DFT-r2SCAN predicts that IrCr$_4$W (F-43m, cubic) has a magnon bandwidth of 151 meV.